Ca2AlTiSi2O9F (space group P1, no. 1) / r²SCAN (remark: signs depend on the cell's orientation) / piezo constant e31: 0.02 C/m2 / piezo constant e32: 0.01 C/m2 / piezo constant e33: -0.25 C/m2 / piezo constant e34: 0.00 C/m2 / piezo constant e35: 0.08 C/m2 / piezo constant e36: -0.07 C/m2
amorphous Ba30Si30Zr22La18 oxide / r2SCAN+rVV10 (remark: a learned potential made the glass) / mean Born charge of Ba: 2.73 e / mean Born charge of La: 3.97 e / mean Born charge of O: -2.17 e / mean Born charge of Si: 3.13 e / mean Born charge of Zr: 4.57 e
Ca7Ti8SnO24(101) slab (space group I-4m2, no. 119) / r²SCAN / specific surface energy: 1.09 J/m²
CsZnPdF5 (space group Imma, no. 74) / r²SCAN / me*: 2.10 m_e
Chevrel-phase CuMo3S4 (space group P-1, no. 2) / r²SCAN / elastic constant C11: 177 GPa / elastic constant C12: 44.9 GPa / elastic constant C13: 75.6 GPa / elastic constant C22: 162 GPa / elastic constant C23: 50.9 GPa / elastic constant C33: 182 GPa
CsScS2 (space group R-3m) / AK13 / harmonic mean of the directional hole effective masses: 0.867 m_e
YAu8In2 (space group C2/m) / r²SCAN / N(EF) including spin-orbit coupling: 0.28 per eV per atom
BaSnOTe (space group Pnma, no. 62) / r2SCAN+rVV10 / vibrational Helmholtz free energy at 50 K: 28 meV per atom / vibrational Helmholtz free energy at 100 K: 21 meV per atom / vibrational Helmholtz free energy at 200 K: -5 meV per atom / vibrational Helmholtz free energy at 298 K: -41 meV per atom / vibrational Helmholtz free energy at 600 K: -196 meV per atom / vibrational Helmholtz free energy at 1000 K: -461 meV per atom